First-principles data

Compound, Space group, Case, Method, Result, lab value
Al₄PAs₂Sb, Pmm2, -, GFN1-xTB (tight binding), lowest optical phonon at the zone centre (negative if imaginary) -28.53 cm⁻¹, -
WHfN, P3m1, -, DFT-PBEsol, lowest optical phonon at the zone centre (negative if imaginary) 115.1 cm⁻¹, -
LiI, Fm3̄m, +1% uniaxial strain along [001], MACE-MPA-0 (machine-learned potential), lowest optical phonon at the zone centre (negative if imaginary) 52.75 cm⁻¹, -
rhombohedral NbKO₃, R3m, -1.5% biaxial strain in the (0001) plane, DFT-PBEsol, lowest optical phonon at the zone centre (negative if imaginary) 174.9 cm⁻¹; mean lattice thermal conductivity at 300 K 8.806 W/(m K); lattice thermal conductivity across the c axis at 300 K 8.762 W/(m K); lattice thermal conductivity along the c axis at 300 K 8.893 W/(m K); mean lattice thermal conductivity at 300 K with a single isotope of each element 8.857 W/(m K), "unstrained NbKO3 (orthorhombic, Amm2): thermal conductivity 4 W/(m K)"